Computed values

When Sr2NiRuO6 (No. 225) is calculated with r²SCAN, the mean spins with what they induce (Ni) is 2 μB and the mean spins with what they induce (Ru) is 1.99 μB. When PaHfMoO6 (No. 163) is calculated with r²SCAN+U, the mean spins with what they induce (Mo) is 3 μB. We ran r²SCAN on La8CoPdPt2 (P2/m) and found that its mean spins with what they induce (Co) is 0.64 μB. When Y4CoGa3 (Pmm2) is calculated with r²SCAN, the mean spins with what they induce (Co) is 1.04 μB. When K2CoPt2S4 (No. 12) is calculated with r²SCAN, the mean spins with what they induce (Co) is 1 μB. When Ca2NiF6 (No. 136) is calculated with r²SCAN+U, the mean spins with what they induce (Ni) is 2 μB. When Sr2ScWO6 (P21/c) is calculated with r²SCAN+U, the mean spins with what they induce (W) is 1 μB. When NiRh3 (No. 47) is calculated with r²SCAN, the mean spins with what they induce (Ni) is 0.81 μB.